DFT results

According to hybrid DFT (HSE06), indium(II) selenide in #58 has a net magnetic moment of 0.00 μB per formula unit.

According to DFT (r2SCAN), LaGdO2Cl2 in #99 has a net magnetic moment of 0.00 μB per formula unit.

According to DFT-PBE, Na5BrCl4 in #87 has a net magnetic moment of 0.00 μB per formula unit.

At the DFT (r2SCAN) level, aluminium orthophosphate in #82 shows a net magnetic moment of 0.00 μB per formula unit.

According to DFT-PBEsol, Ba4NiAsO8 in #65 (remark: another spin order may be lower) has a net magnetic moment of 1.00 μB per formula unit.

At the DFT (r2SCAN) level, Hf4AsN4Te in #47 shows a net magnetic moment of 0.00 μB per formula unit.

At the DFT (r2SCAN) level, NbFe2Rh3 in P-62m shows a net magnetic moment of 0.00 μB per formula unit.

At the DFT (r2SCAN) level, WPt2Zn in #123 shows a net magnetic moment of 0.00 μB per formula unit.

At the DFT (r2SCAN) level, HfZrRu2Te2 in P-4m2 shows a net magnetic moment of 0.00 μB per formula unit.

According to DFT-PBE, Ta7Co6B8 in #175 (remark: another spin order may be lower) has a net magnetic moment of 1.66 μB per formula unit.

According to r2SCAN+U, LiTlCuF6 in C2/c has a net magnetic moment of 0.00 μB per formula unit.

At the DFT (r2SCAN) level, barium tellurate in #88 shows a net magnetic moment of 0.00 μB per formula unit.

At the DFT-PBE level, Ce2SbP in #166 shows a net magnetic moment of 1.5 μB per formula unit.

At the r2SCAN+U level, Gd3Fe5O12 in Ia-3d shows a net magnetic moment of 16.0 μB per formula unit.

According to r2SCAN+rVV10, SrThZn4Ge4 in P4/mmm has a net magnetic moment of 0.00 μB per formula unit.

At the DFT (r2SCAN) level, Sc2Mo3 in #139 shows a net magnetic moment of 0.00 μB per formula unit.

At the r2SCAN+rVV10 level, K3Sr16Sm5SbAsS22 in #8 (remark: 4f moments left out) shows a net magnetic moment of 0.00 μB per formula unit.

According to DFT-PBE, MnBiSe2I in #12 (remark: other calculations of this phase find no net moment) has a net magnetic moment of 5.0 μB per formula unit.

At the DFT (r2SCAN) level, Sm2As4O9 in #2 (remark: 4f moments left out) shows a net magnetic moment of 0.00 μB per formula unit.

At the r2SCAN+rVV10 level, Ru2MnSb in Fm-3m shows a net magnetic moment of 0.00 μB per formula unit.

According to rev-vdW-DF2, Ni2P2S3Se3 in #146 has a net magnetic moment of 0.00 μB per formula unit.

At the r2SCAN+rVV10 level, strontium magnesium tetrafluoride in #36 shows a net magnetic moment of 0.00 μB per formula unit.

At the DFT-PBEsol level, La3CrAl3Ge2 in #189 (remark: other calculations of this phase find no net moment) shows a net magnetic moment of 2.72 μB per formula unit.

At the DFT (r2SCAN) level, FePd3In in #65 (remark: the magnetic order is undecided) shows a net magnetic moment of 3.83 μB per formula unit.

According to DFT-PBE, germanium disulphide in #12 has a net magnetic moment of 0.00 μB per formula unit.

According to N12, TaIrCoAl in R3m has a net magnetic moment of 0.00 μB per formula unit.

According to DFT (r2SCAN), YBiAl2O6 in Pmc21 has a net magnetic moment of 0.00 μB per formula unit.

According to DFT (r2SCAN), TlAsO2 in #9 has a net magnetic moment of 0.00 μB per formula unit.

At the DFT (r2SCAN) level, GaIrO4 in P21/c shows a net magnetic moment of 0.00 μB per formula unit.

According to DFT-PBEsol, SmPtSi in I41md (remark: other calculations of this phase find no net moment) has a net magnetic moment of 5.67 μB per formula unit.

At the DFT-PBEsol level, RuCo6Ni in Pm (remark: another spin order may be lower) shows a net magnetic moment of 10.05 μB per formula unit.

According to DFT (r2SCAN), neodymium orthoantimonate in #14 (remark: 4f moments left out) has a net magnetic moment of 0.00 μB per formula unit.